MnPtTeO6 [P-31c, trigonal] / r2SCAN+U / electron mass (in the ab plane): 1.4 m_e / electron mass (along c): 2.2 m_e